Simulation summary

crystal, space group, method, isochoric heat capacity (50 K) [J/(mol K)], isochoric heat capacity (100 K) [J/(mol K)], isochoric heat capacity (200 K) [J/(mol K)], isochoric heat capacity (298 K) [J/(mol K)], isochoric heat capacity (600 K) [J/(mol K)], isochoric heat capacity (1000 K) [J/(mol K)]
calcite-type FeBO3, R-3c, r²SCAN+U, 4.5, 23.5, 57.0, 77.5, 105.5, 116.5
RbYO2, R-3m, r2SCAN meta-GGA, 20.4, 45.6, 75.2, 86.8, 96.0, 98.4
Cs2Sn(NH2)6, P-3, r²SCAN+rVV10, 67, 124, 218, 279, 361, 414
Co3Cr4(PO4)6, P-1, r²SCAN+U, 56, 207, 448, 592, 796, 870